First-principles data

tetragonal Ba2InGa3Ge4 in #115 by DFT-r2SCAN → Im ε_inter at ħω = 0.5 eV 27, Im ε_inter at ħω = 0.75 eV 27, Im ε_inter at ħω = 1 eV 19, Im ε_inter at ħω = 1.25 eV 15, Im ε_inter at ħω = 1.5 eV 19, Im ε_inter at ħω = 2 eV 22
Sc(0001) on BeO(10−10) by r2SCAN+rVV10 (remark: this method failed its lab check) → interfacial cleavage energy 1.07 J m-2, work of adhesion (capped at twice the metal surface energy) 1.07 J m-2, equilibrium wetting angle θeq 106 deg